When Co4Al3Ga (P4/mmm) (at 10 GPa) is calculated with PBEsol+DMFT, the Sommerfeld coefficient γ is 9.248 mJ/(mol K²). When CuFe4V5 (P4/mmm, No. 123) is calculated with PBEsol+DMFT, the Sommerfeld coefficient γ is 50.64 mJ/(mol K²). When Co6GeNi (P-6m2, No. 187) (-0.75% equibiaxial strain in (0001)) is calculated with PBEsol+DMFT, the Sommerfeld coefficient γ is 82.16 mJ/(mol K²). When Fe2RuCo3Ga6 (C2/m) is calculated with PBEsol+DMFT (remark: doubtful: the result may owe much to the strain of another method's geometry), the Sommerfeld coefficient γ is 47.16 mJ/(mol K²). We ran PBEsol+DMFT on a (10-10) slab of MoTa5 (P-3m1, No. 164) (4.0 Å thin film) and found that its Sommerfeld coefficient γ is 26.292 mJ/(mol K²). We ran PBEsol+DMFT on BCo2Ga2La (P4/mmm, No. 123) and found that its Sommerfeld coefficient γ is 30.564 mJ/(mol K²). When a (001) slab of Co2Rh (P4/nmm, No. 129) (10.4 Å thin film) is calculated with PBEsol+DMFT, the Sommerfeld coefficient γ is 43.65 mJ/(mol K²). When Al3CuTi2W10 (Fmm2, No. 42) is calculated with PBEsol+DMFT, the Sommerfeld coefficient γ is 32.85 mJ/(mol K²). We ran PBEsol+DMFT on CoIr2Ni (C2/m, No. 12) ([100] axis strained uniaxially by -0.75%) and found that its Sommerfeld coefficient γ is 32.320 mJ/(mol K²). When AgCoSb2 (P-3m1, No. 164) is calculated with PBEsol+DMFT, the Sommerfeld coefficient γ is 8.280 mJ/(mol K²). We ran PBEsol+DMFT on NbPtCu4 (F-43m) and found that its Sommerfeld coefficient γ is 10.332 mJ/(mol K²). When VZnCd2In3 (C2/m) is calculated with PBEsol+DMFT, the Sommerfeld coefficient γ is 10.150 mJ/(mol K²). We ran PBEsol+DMFT on Co2GaGeSr2 (P4mm, No. 99) and found that its Sommerfeld coefficient γ is 11.784 mJ/(mol K²). When a (100) slab of NNiSiY (P4/nmm, No. 129) (5.4 Å thin film) is calculated with PBEsol+DMFT, the Sommerfeld coefficient γ is 4.568 mJ/(mol K²). We ran PBEsol+DMFT on CoMoRuW (Pmm2, No. 25) and found that its Sommerfeld coefficient γ is 11.556 mJ/(mol K²). When CGaNb3 (Cmcm, No. 63) is calculated with PBEsol+DMFT, the Sommerfeld coefficient γ is 6.420 mJ/(mol K²).